Calculated properties

vanadium(IV) oxide (VO2) (space group No. 87) by PBEsol+DMFT → electronic specific heat coefficient 37.14 mJ/(mol K²)
AmMoO4 (space group C2/c) by r2SCAN+U → density of states at the Fermi level 0.04 per eV per atom, unrenormalised electronic heat capacity coefficient 0.60 mJ/(mol K²), ρ 8.61 g/cc, DFT+SOC formation energy -2.661 eV per atom
Rb2Np2PuTe6 (space group No. 12) by r2SCAN+rVV10 → E above hull 53 meV/atom, E_coh 4.07 eV per atom, density of states at the Fermi level 0.37 per eV per atom, unrenormalised electronic heat capacity coefficient 9.7 mJ/(mol K²), ρ 6.10 g/cc, DFT+SOC formation energy -1.296 eV per atom
Sr2CdC3N6 (space group No. 12) by r2SCAN meta-GGA → directionally averaged linear coefficient of thermal expansion (CTE) at 300 K 8.794 ppm/°C, Gruneisen gamma at 300 K 0.962, heat capacity at constant pressure (300 K) 211.1 J/(mol K), S_298.15 258.8 J/(mol K)
Se0.89Si0.11 glass by r2SCAN+rVV10 (remark: a learned potential made the glass) → phonon entropy Sph (T = 300 K) 5.00 k_B per atom, zero-point energy (ZPE) 29.2 meV/atom
WPd2Au2 (space group No. 8) by PBEsol+DMFT → electronic specific heat coefficient 5.205 mJ/(mol K²)
LiPtGa2 (space group No. 225) by PET-OMAD-S (machine-learned potential) → lowest zone-centre optic mode frequency (negative when imaginary) 137.7 cm^-1, directionally averaged linear coefficient of thermal expansion (CTE) at 300 K 15.90 ppm/°C, Gruneisen gamma at 300 K 1.950, heat capacity at constant pressure (300 K) 94.76 J/(mol K), S_298.15 136.80 J/(mol K)
VZrCN (space group R-3m), (11-20) surface, 6.2 Å film by PBEsol+DMFT → electronic specific heat coefficient 7.616 mJ/(mol K²)
GdCo2Si2 (space group I4/mmm) by r2SCAN meta-GGA → E above hull 0.0 meV/atom, E_coh 5.29 eV per atom, density of states at the Fermi level 0.40 per eV per atom, unrenormalised electronic heat capacity coefficient 4.75 mJ/(mol K²), ρ 7.53 g/cc
Mo2Pd6Pt (space group No. 12) by r2SCAN meta-GGA → E above hull 50 meV/atom, E_coh 4.71 eV per atom, density of states at the Fermi level 0.88 per eV per atom, unrenormalised electronic heat capacity coefficient 18.72 mJ/(mol K²), ρ 12.66 g/cc, DFT+SOC formation energy -0.095 eV per atom
Mo4TcSiB2 (space group No. 140) by a learned potential, harmonic, on a structure that the potential relaxed and DFT didn't → upper-to-lower edge frequency ratio of the lowest phonon band gap (machine-learning potential, 1 if no gap) 1.32, ZPE (MLIP) 53.6 meV/atom, vibrational entropy at 298 K from a machine-learning potential 183.2 J/(mol K)
GeSi2 (space group No. 166) by r2SCAN, quasi-harmonic to first order, at constant pressure, with the electrons' part, if any → r2SCAN-calculated heat capacity Cp at 300 K 62.7 J/(mol K)
Mg2CoSn2 (space group No. 11) by r2SCAN meta-GGA → E above hull 110 meV/atom, E_coh 2.98 eV per atom, density of states at the Fermi level 0.43 per eV per atom, unrenormalised electronic heat capacity coefficient 5.10 mJ/(mol K²), ρ 5.45 g/cc, DFT+SOC formation energy -0.047 eV per atom
NbPt2Se4Te2 (space group No. 12), lattice fixed to that of VPt2Se4Te2 by PBEsol+DMFT → electronic specific heat coefficient 30.861 mJ/(mol K²)
SrMg9Al2 (space group No. 141) by r2SCAN meta-GGA → E above hull 18 meV/atom, E_coh 2.09 eV per atom, density of states at the Fermi level 0.48 per eV per atom, unrenormalised electronic heat capacity coefficient 13.7 mJ/(mol K²), ρ 2.10 g/cc
Sr3Pd3Ga2 (space group No. 63) by r2SCAN meta-GGA → E above hull 44 meV/atom, E_coh 3.59 eV per atom, density of states at the Fermi level 0.48 per eV per atom, unrenormalised electronic heat capacity coefficient 9.12 mJ/(mol K²), ρ 6.21 g/cc
V3FeCo4 (space group No. 139) by PBEsol+DMFT → electronic specific heat coefficient 30.512 mJ/(mol K²)
Cu2CTe3 (space group P21/m) by PET-MAD, harmonic, on a structure that the potential relaxed and DFT didn't → upper-to-lower edge frequency ratio of the lowest phonon band gap (machine-learning potential, 1 if no gap) 1, ZPE (MLIP) 44.7 meV/atom, vibrational entropy at 298 K from a machine-learning potential 239.4 J/(mol K)
B1 strontium monoselenide (SrSe) by r2SCAN+rVV10, harmonic → ratio of the frequencies just above and just below the lowest phonon gap in r2SCAN (1 for a gapless spectrum) 1, phonon zero-point energy computed with the r2SCAN functional 22.4 meV/atom, r2SCAN vibrational entropy at 298 K 80.2 J/(mol K)
Pb0.29Zn0.17La0.1Te0.44O1.49 glass by r2SCAN+rVV10 (remark: a learned potential made the glass) → phonon entropy Sph (T = 300 K) 3.39 k_B per atom, zero-point energy (ZPE) 53.8 meV/atom
Sr2Ni3CuGe4 (space group No. 115) by r2SCAN meta-GGA → E above hull 45 meV/atom, E_coh 4.14 eV per atom, density of states at the Fermi level 0.50 per eV per atom, unrenormalised electronic heat capacity coefficient 11.9 mJ/(mol K²), ρ 6.70 g/cc
Hf3Nb3Ru4Ir2 (space group No. 123) by PBEsol+DMFT → electronic specific heat coefficient 38.23 mJ/(mol K²)
LaPdGe (space group No. 187) by r2SCAN meta-GGA → E above hull 24 meV/atom, E_coh 4.97 eV per atom, density of states at the Fermi level 0.38 per eV per atom, unrenormalised electronic heat capacity coefficient 2.64 mJ/(mol K²), ρ 7.78 g/cc
Zr3MnRh2 (space group No. 65) by r2SCAN meta-GGA → E above hull 72 meV/atom, E_coh 5.75 eV per atom, density of states at the Fermi level 0.85 per eV per atom, unrenormalised electronic heat capacity coefficient 12.06 mJ/(mol K²), ρ 8.29 g/cc
MgRh3Zn2 (space group No. 123) by r2SCAN meta-GGA → E above hull 5 meV/atom, E_coh 3.94 eV per atom, density of states at the Fermi level 0.48 per eV per atom, unrenormalised electronic heat capacity coefficient 6.78 mJ/(mol K²), ρ 9.31 g/cc
K2SmP2S7 (space group C2) by r2SCAN+rVV10 → constant-volume heat capacity at 50 K 85 J/(mol K), constant-volume heat capacity at 100 K 162 J/(mol K), constant-volume heat capacity at 200 K 232 J/(mol K), constant-volume heat capacity at 298 K 260 J/(mol K), constant-volume heat capacity at 600 K 288 J/(mol K), constant-volume heat capacity at 1000 K 295 J/(mol K)
IrNi7 (space group No. 225), -1.5% uniaxial deformation along [001] by PBEsol+DMFT → electronic specific heat coefficient 80.24 mJ/(mol K²)
Y(CN2)F (space group No. 63) by r2SCAN meta-GGA → phonon entropy at 50 K 4.0 J/(mol K), phonon entropy at 100 K 19.5 J/(mol K), phonon entropy at 200 K 56.5 J/(mol K), phonon entropy at 298 K 88.5 J/(mol K), phonon entropy at 600 K 157.0 J/(mol K), phonon entropy at 1000 K 214.0 J/(mol K)
CoCu2Al2 (space group I4mm), (110) surface, 8.4 Å film by PBEsol+DMFT → electronic specific heat coefficient 13.015 mJ/(mol K²)
MgIn5 (space group No. 12) by r2SCAN meta-GGA → E_coh 2.32 eV per atom, density of states at the Fermi level 0.38 per eV per atom, unrenormalised electronic heat capacity coefficient 5.40 mJ/(mol K²), ρ 6.60 g/cc
Sc4Rh3Cu (space group No. 123) by r2SCAN meta-GGA → E above hull 5 meV/atom, E_coh 5.41 eV per atom, density of states at the Fermi level 0.39 per eV per atom, unrenormalised electronic heat capacity coefficient 7.36 mJ/(mol K²), ρ 6.87 g/cc
ordered ScMg0.5Zn0.5Au2 (space group No. 166) by r2SCAN meta-GGA → E above hull 24 meV/atom, E_coh 3.82 eV per atom, density of states at the Fermi level 0.46 per eV per atom, unrenormalised electronic heat capacity coefficient 4.36 mJ/(mol K²), ρ 11.25 g/cc, DFT+SOC formation energy -0.729 eV per atom